Computed values

## MoW4V in C2/m, monoclinic
r2SCAN results
energy above the ground-state hull: 7 meV per atom
cohesive energy: 7.10 eV/atom
electronic DOS g(E_F): 0.40 per eV per atom
Sommerfeld parameter γ from the bare DOS at E_F: 5.64 mJ/(mol K²)
mass per unit volume: 15.87 g cm⁻³
formation energy with SOC: -0.058 eV/atom

## TiVW14 in Cmmm
r2SCAN results
energy above the ground-state hull: 14 meV per atom
cohesive energy: 7.60 eV/atom
electronic DOS g(E_F): 0.35 per eV per atom
Sommerfeld parameter γ from the bare DOS at E_F: 13.4 mJ/(mol K²)
mass per unit volume: 17.67 g cm⁻³
formation energy with SOC: -0.041 eV/atom

## In5Ni3La2 in Cmc21, orthorhombic
r2SCAN results
energy above the ground-state hull: 43 meV per atom
cohesive energy: 3.82 eV/atom
electronic DOS g(E_F): 0.62 per eV per atom
Sommerfeld parameter γ from the bare DOS at E_F: 14.7 mJ/(mol K²)
mass per unit volume: 8.02 g cm⁻³

## Pu2K2Cl7 in Cmmm, orthorhombic
r2SCAN+U results
energy above the ground-state hull: 15 meV per atom
electronic DOS g(E_F): 0.74 per eV per atom
Sommerfeld parameter γ from the bare DOS at E_F: 19.0 mJ/(mol K²)
mass per unit volume: 3.92 g cm⁻³
DOS at the Fermi level (SOC included): 0.80 per eV per atom

## PdScAs in Pnma, orthorhombic
r2SCAN results
energy above the ground-state hull: 0.0 meV per atom
cohesive energy: 4.88 eV/atom
electronic DOS g(E_F): 0.03 per eV per atom
Sommerfeld parameter γ from the bare DOS at E_F: 0.21 mJ/(mol K²)
mass per unit volume: 7.33 g cm⁻³

## FeVP in Pnma, orthorhombic
r2SCAN results
energy above the ground-state hull: 0.0 meV per atom
cohesive energy: 4.95 eV/atom
electronic DOS g(E_F): 0.24 per eV per atom
Sommerfeld parameter γ from the bare DOS at E_F: 1.65 mJ/(mol K²)
mass per unit volume: 6.77 g cm⁻³

## AgIr3Y4 in P4/mmm, tetragonal
r2SCAN results
energy above the ground-state hull: 26 meV per atom
cohesive energy: 5.83 eV/atom
electronic DOS g(E_F): 0.50 per eV per atom
Sommerfeld parameter γ from the bare DOS at E_F: 9.52 mJ/(mol K²)
mass per unit volume: 10.41 g cm⁻³
formation energy with SOC: -0.724 eV/atom

## In2PtBa6O in Fm-3m, cubic
r2SCAN results
energy above the ground-state hull: 86 meV per atom
cohesive energy: 3.50 eV/atom
electronic DOS g(E_F): 0.52 per eV per atom
Sommerfeld parameter γ from the bare DOS at E_F: 12.3 mJ/(mol K²)
mass per unit volume: 5.45 g cm⁻³
formation energy with SOC: -0.932 eV/atom

## Au2CuNi in Cmmm, orthorhombic
r2SCAN results
energy above the ground-state hull: 62 meV per atom
cohesive energy: 3.82 eV/atom
electronic DOS g(E_F): 0.32 per eV per atom
Sommerfeld parameter γ from the bare DOS at E_F: 3.00 mJ/(mol K²)
mass per unit volume: 15.07 g cm⁻³
formation energy with SOC: 0.010 eV/atom

## PdRh2YB in P4/mmm, tetragonal
r2SCAN results
energy above the ground-state hull: 0.0 meV per atom
cohesive energy: 5.89 eV/atom
electronic DOS g(E_F): 0.05 per eV per atom
Sommerfeld parameter γ from the bare DOS at E_F: 0.60 mJ/(mol K²)
mass per unit volume: 9.23 g cm⁻³

## BaMg4AgIn2 in R-3m
r2SCAN results
energy above the ground-state hull: 106 meV per atom
cohesive energy: 2.29 eV/atom
electronic DOS g(E_F): 0.30 per eV per atom
Sommerfeld parameter γ from the bare DOS at E_F: 5.60 mJ/(mol K²)
mass per unit volume: 4.54 g cm⁻³

## PdCr2Se4 in Fd-3m
r2SCAN results
energy above the ground-state hull: 72 meV per atom
cohesive energy: 3.66 eV/atom
electronic DOS g(E_F): 0.45 per eV per atom
Sommerfeld parameter γ from the bare DOS at E_F: 7.49 mJ/(mol K²)
mass per unit volume: 6.03 g cm⁻³

## PtLaBaTe3 in Cmcm, orthorhombic
r2SCAN+rVV10 results
energy above the ground-state hull: 121 meV per atom
cohesive energy: 4.80 eV/atom
electronic DOS g(E_F): 0.50 per eV per atom
Sommerfeld parameter γ from the bare DOS at E_F: 7.02 mJ/(mol K²)
mass per unit volume: 7.30 g cm⁻³
formation energy with SOC: -1.435 eV/atom

## IrPtZn4Ge2 in P-6m2
r2SCAN results
energy above the ground-state hull: 54 meV per atom
cohesive energy: 3.59 eV/atom
electronic DOS g(E_F): 0.17 per eV per atom
Sommerfeld parameter γ from the bare DOS at E_F: 3.12 mJ/(mol K²)
mass per unit volume: 10.56 g cm⁻³
formation energy with SOC: -0.275 eV/atom

## Pd8Pt2Al in C2/m
r2SCAN results
energy above the ground-state hull: 8 meV per atom
cohesive energy: 4.60 eV/atom
electronic DOS g(E_F): 1.24 per eV per atom
Sommerfeld parameter γ from the bare DOS at E_F: 32.0 mJ/(mol K²)
mass per unit volume: 12.95 g cm⁻³
formation energy with SOC: -0.264 eV/atom

## BaIn4Bi2 in P42/mnm
r2SCAN+rVV10 results
energy above the ground-state hull: 76 meV per atom
cohesive energy: 2.87 eV/atom
electronic DOS g(E_F): 0.42 per eV per atom
Sommerfeld parameter γ from the bare DOS at E_F: 6.93 mJ/(mol K²)
mass per unit volume: 7.57 g cm⁻³
formation energy with SOC: -0.308 eV/atom

## PtSr2Br in P21/m, monoclinic
r2SCAN+rVV10 results
energy above the ground-state hull: 7 meV per atom
cohesive energy: 4.26 eV/atom
electronic DOS g(E_F): 0.38 per eV per atom
Sommerfeld parameter γ from the bare DOS at E_F: 3.56 mJ/(mol K²)
mass per unit volume: 6.32 g cm⁻³
formation energy with SOC: -1.356 eV/atom

## Al2Fe4La3 in C2/m, monoclinic
r2SCAN results
energy above the ground-state hull: 194 meV per atom
cohesive energy: 4.20 eV/atom
electronic DOS g(E_F): 0.68 per eV per atom
Sommerfeld parameter γ from the bare DOS at E_F: 14.49 mJ/(mol K²)
mass per unit volume: 5.88 g cm⁻³

## Ni3W2Si in Amm2, orthorhombic
r2SCAN results
energy above the ground-state hull: 93 meV per atom
cohesive energy: 5.98 eV/atom
electronic DOS g(E_F): 0.66 per eV per atom
Sommerfeld parameter γ from the bare DOS at E_F: 9.36 mJ/(mol K²)
mass per unit volume: 13.16 g cm⁻³
formation energy with SOC: -0.205 eV/atom

## Al8Cu4Np in I4/mmm, tetragonal
r2SCAN results
energy above the ground-state hull: 0.0 meV per atom
cohesive energy: 4.07 eV/atom
electronic DOS g(E_F): 0.23 per eV per atom
Sommerfeld parameter γ from the bare DOS at E_F: 7.0 mJ/(mol K²)
mass per unit volume: 6.01 g cm⁻³
formation energy with SOC: -0.318 eV/atom

## AlPdHf in P-62m, hexagonal
r2SCAN results
energy above the ground-state hull: 0.0 meV per atom
cohesive energy: 5.45 eV/atom
electronic DOS g(E_F): 0.25 per eV per atom
Sommerfeld parameter γ from the bare DOS at E_F: 1.80 mJ/(mol K²)
mass per unit volume: 9.97 g cm⁻³
formation energy with SOC: -0.766 eV/atom

## ZnIr5Cr4 in P4/mmm, tetragonal
r2SCAN results
energy above the ground-state hull: 17 meV per atom
cohesive energy: 5.35 eV/atom
electronic DOS g(E_F): 0.96 per eV per atom
Sommerfeld parameter γ from the bare DOS at E_F: 22.6 mJ/(mol K²)
mass per unit volume: 15.07 g cm⁻³
formation energy with SOC: -0.241 eV/atom

## Ir2CoSc3 in Cmmm, orthorhombic
r2SCAN results
energy above the ground-state hull: 14 meV per atom
cohesive energy: 6.05 eV/atom
electronic DOS g(E_F): 0.22 per eV per atom
Sommerfeld parameter γ from the bare DOS at E_F: 3.06 mJ/(mol K²)
mass per unit volume: 9.85 g cm⁻³
formation energy with SOC: -0.858 eV/atom

## Rb2PuTa2O7 in I4/mmm
r2SCAN+U results
energy above the ground-state hull: 19 meV per atom
electronic DOS g(E_F): 0.34 per eV per atom
Sommerfeld parameter γ from the bare DOS at E_F: 9.7 mJ/(mol K²)
mass per unit volume: 8.17 g cm⁻³
DOS at the Fermi level (SOC included): 0.35 per eV per atom